Computed values

C$_{14}$H$_{15}$ClN$_{2}$O$_{2}$S in P-1 by r2SCAN+rVV10 → V$_{zz}$ at the S nucleus 21.0 ×10²¹ V/m², η of the EFG at S 0.55, modulus of the sulfur nuclear quadrupole coupling e²Qq/h 35.2 MHz, highest S NQR frequency 18.5 MHz, V$_{zz}$ at the Cl nucleus 34.7 ×10²¹ V/m², η of the EFG at Cl 0.10
Ge(111) with a Ti$_{5}$Sn$_{3}$ overlayer by r2SCAN with HSE06 band edges (remark: this method failed its lab check) → φ$_{Bn}$ 0.66 eV, φ$_{Bp}$ -0.01 eV
BiCs$_{15}$O$_{16}$P$_{4}$Se$_{4}$ in P1, (010) facet by r2SCAN meta-GGA → γ$_{surf}$ 0.2 J m-2
Co$_{2}$Ni$_{8}$Rh in C2/m by PBEsol+DMFT → maximum long-time d-shell magnetic moment in the paramagnetic phase 1.186 μB, max. instantaneous d moment 1.728 μB, quasiparticle mass enhancement 2.372
F-43m YPtSb(110) on I-42d CuAlSe2(110) by r2SCAN+rVV10 with HSE06 band edges → VBO (film relative to the substrate) 1.52 eV, CBO (film relative to the substrate) -0.142 eV
YNiRhGe2 in P4/nmm by r2SCAN meta-GGA → absorption cross section per particle volume (C$_{abs}$/V) for a small sphere immersed in water, 400 to 700 nm 18 μm²/μm³, absorption cross section per particle volume (C$_{abs}$/V) for a small sphere immersed in water, 700 to 1350 nm 6.0 μm²/μm³
Mg3In2Sn4 in C2/m by r2SCAN meta-GGA → reflectivity (450 nm) 83 %, reflectivity (550 nm) 82 %, reflectivity (633 nm) 82 %, reflectivity (650 nm) 82 %
BiF$_{5}$Sn in Cm by HSE06 hybrid DFT → calculated direct band gap 4.52 eV, calculated E$_{g}$^SOC 3.51 eV, calculated minimum direct band gap with spin-orbit coupling 3.63 eV
CoPd$_{2}$Ti$_{3}$ in P4/mmm by r2SCAN meta-GGA → modulus of the palladium nuclear quadrupole coupling e²Qq/h 46.2 MHz, highest Pd NQR frequency 13.9 MHz
Li$_{3}$Pd$_{2}$PtSi$_{3}$Y$_{3}$ in Imm2 by B3LYP → calculated direct band gap 1.570 eV
IrCuIn4 in P4/mmm by r2SCAN meta-GGA → ρ(300 K) 10 μΩ·cm
CdZnTe$_{2}$(100) [zincblende (110)] deposited on BaMg$_{2}$P$_{2}$(10-11) by r2SCAN+rVV10 with HSE06 band edges → VBO (film relative to the substrate) 0.608 eV, CBO (film relative to the substrate) 0.381 eV